Calculated properties

Within r²SCAN, BaCdGe (P6_3/mmc) is found to have a magnetic moment of 0.00 μB/formula unit.
Within r²SCAN, AgInTe3Zn (C222_1) is found to have a magnetic moment of 0.00 μB/formula unit.
Within r2SCAN+rVV10, Bi4O2(SO4)S3 (P-1) is found to have a total spin moment of 0.00 μB/formula unit.
gadolinium oxytelluride (Gd2O2Te) (I4/mmm) was studied in HSE (remark: other calculations of this phase find no net moment), where its total magnetic moment equals 14.0 μB per formula unit.